Calculated properties

tetragonal NiFeV2 [P4/mmm] by DFT (r2SCAN) → avg. spin mag. moment per V (own + induced) 2.02 Bohr magnetons, avg. spin mag. moment per Fe (own + induced) 2.23 Bohr magnetons
RhPd4Pt3 [Pmm2] by DFT (r2SCAN) → avg. spin mag. moment per Rh (own + induced) 1.22 Bohr magnetons
Pr2Co2Al [Immm] by DFT (r2SCAN) → avg. spin mag. moment per Co (own + induced) 1.18 Bohr magnetons
rhombohedral ReCoF6 [R-3] by r²SCAN+U → avg. spin mag. moment per Co (own + induced) 3 Bohr magnetons, avg. spin mag. moment per Re (own + induced) 3 Bohr magnetons